First-principles data

Compound, Space group, Theory, Width of hyperbolic range [eV], Mean interband ε2 from 800 to 2500 nm
Cu3GaLa3, "Cmcm, #63", r²SCAN, 0.00, 53
Al2GeY, "P4/mmm, #123", r²SCAN, 0.00, 52
BiPb2Se6Tl3, "C2/m, #12", r2SCAN+rVV10, 0.00, 8.2
Ca2CuIr, "Amm2, #38", r²SCAN, 0.00, 30
CaIn5Pt2, "Immm, #71", r²SCAN, 0.00, 35
Tm2Ni2In, Cmmm, r²SCAN, 0.00, 34
Mg5RhIr2, Pbam, r²SCAN, 0.00, 51
Ca2NiPt3Ge4, P-4m2, r²SCAN, 0.00, 42